{"formula": "WLiO3", "sg": "Pm-3m, #221", "xc": "PBEsol", "cell volume V (5 atoms) [Å³]": 57.44}
{"formula": "Mg4Ca4Si3Ge", "sg": "I4mm, #107", "xc": "SOGGA11", "cell volume V [Å³]": 611.3, "number of atoms in the cell": 24}
{"formula": "Pt7Sb", "sg": "Fm-3m", "xc": "r2SCAN", "cell volume [Å³]": 509.0, "number of formula units Z": 4}
{"formula": "HfCr3Al2C2", "sg": "P3m1", "xc": "TM", "conventional cell volume [Å³]": 96.85, "number of formula units Z": 1}
{"formula": "hcp Ag", "xc": "SCC-DFTB (tight binding)", "volume of the conventional unit cell (2 atoms) [Å³]": 38.59}
{"formula": "ZrKRbCl6", "sg": "I-4, #82", "xc": "r2SCAN", "volume of the conventional unit cell (Z = 2) [Å³]": 526.7}
{"formula": "CdNa2GeSe2Te2", "sg": "Fmm2, #42", "xc": "PBEsol", "unit cell volume [Å³]": 1022, "number of formula units Z": 4, "volume per atom [Å³]": 31.93}
{"formula": "SnZnO3", "sg": "R32, #155", "xc": "PBE", "unit cell volume (hexagonal axes) [Å³]": 357.0, "number of atoms in the cell": 30, "volume per atom [Å³]": 11.90}
{"formula": "RbYCdN2", "sg": "P-4m2", "xc": "PET-MAD-S 1.6 (machine-learned potential)", "cell volume [Å³]": 118.6, "number of atoms in the cell": 5}
{"formula": "AuSO4", "sg": "I-4, #82", "xc": "r2SCAN", "cell volume V [Å³]": 160.6, "number of atoms in the cell": 12}
{"formula": "Pd8Sb", "sg": "I4/mmm, #139", "xc": "r2SCAN", "unit cell volume (Z = 2) [Å³]": 277.4}
{"formula": "InK2BrF4", "sg": "P4/mmm, #123", "xc": "r2SCAN", "unit-cell volume [Å³]": 141.1, "number of formula units Z": 1}